Q: What does DFT (r2SCAN) give for Ni4FePt3 [I4/mmm] (remark: another spin order may be lower)?
A: The total spin moment per formula unit is 7.54 μB.

Q: What does r2SCAN+rVV10 give for In2ZrSe3 [P21/m]?
A: The total spin moment per formula unit is 0.00 μB.

Task: estimate the r2SCAN+U result for CaLaMo2O7 [C2/c].
Answer: total spin moment per formula unit 3.00 μB

Q: What does DFT (r2SCAN) give for Cr<sub>3</sub>N<sub>2</sub> [R-3c, rhombohedral] (remark: the magnetic order is undecided)?
A: The total spin moment per formula unit is 2.12 μB.

Q: What does DFT-PBEsol give for Al<sub>4</sub>Cr<sub>3</sub>V [P4/mmm, tetragonal] (remark: another spin order may be lower)?
A: The total spin moment per formula unit is 8.31 μB.

Q: What does r2SCAN+rVV10 give for HgZn2BeTe4 [I-42m]?
A: The total spin moment per formula unit is 0.00 μB.

Task: estimate the DFT (r2SCAN) result for zinc sulphate [I-4, tetragonal].
Answer: total spin moment per formula unit 0.00 μB

Q: What does hybrid DFT (HSE06) give for GdPd2SiGe [Cmcm] (remark: another spin order may be lower)?
A: The total spin moment per formula unit is 7.16 μB.

Task: estimate the rev-vdW-DF2 result for thallium monoselenide [R-3m, rhombohedral].
Answer: total spin moment per formula unit 0.00 μB

Task: estimate the r2SCAN+rVV10 result for Cs4ZrTe4 [P42/nmc].
Answer: total spin moment per formula unit 0.00 μB

Q: What does MGGAC give for AgEuFS [P4/nmm, tetragonal] (remark: another spin order may be lower)?
A: The total spin moment per formula unit is 6.98 μB.

Q: What does DFT-PBE give for DyIrSb [Pnma, orthorhombic] (remark: 4f moments left out)?
A: The total spin moment per formula unit is 0.00 μB.

Q: What does TM give for CaMn<sub>2</sub>P<sub>2</sub> [I4/mmm, tetragonal] (remark: other calculations of this phase find no net moment)?
A: The total spin moment per formula unit is 2.50 μB.

Q: What does DFT-PBEsol give for Ni<sub>3</sub>Rh [I4/mmm, tetragonal]?
A: The total spin moment per formula unit is 2.68 μB.

Q: What does DFT (r2SCAN) give for boron oxyfluoride [Pnma, orthorhombic]?
A: The total spin moment per formula unit is 0.00 μB.

Task: estimate the r2SCAN+U result for SrTa2O6 [P4/mmm].
Answer: total spin moment per formula unit 0.00 μB

Q: What does DFT (r2SCAN) give for Sr4Fe4O11 [P4/mmm] (remark: the magnetic order is undecided)?
A: The total spin moment per formula unit is 0.00 μB.

Task: estimate the r2SCAN+rVV10 result for AsLiSeSr<sub>4</sub>Te<sub>2</sub> [P6<sub>3</sub>/mmc, hexagonal].
Answer: total spin moment per formula unit 0.00 μB

Task: estimate the r2SCAN+rVV10 result for thorium nitride iodide [Pmmn, orthorhombic].
Answer: total spin moment per formula unit 0.00 μB

Task: estimate the DFT (r2SCAN) result for Al<sub>3</sub>C<sub>3</sub>Cr<sub>4</sub>Mn<sub>2</sub> [C2/c, monoclinic].
Answer: total spin moment per formula unit 0.00 μB

Task: estimate the DFT (r2SCAN) result for uranium trialuminide [Pm-3m, cubic].
Answer: total spin moment per formula unit 0.00 μB

Q: What does DFT (r2SCAN) give for Rh<sub>5</sub>V [Cmmm, orthorhombic]?
A: The total spin moment per formula unit is 0.00 μB.

Q: What does DFT (r2SCAN) give for Y5Ru2Pt [I4/mcm]?
A: The total spin moment per formula unit is 0.53 μB.

Q: What does r2SCAN+rVV10 give for NbI3 [Cc] (remark: the magnetic order is undecided)?
A: The total spin moment per formula unit is 1.0 μB.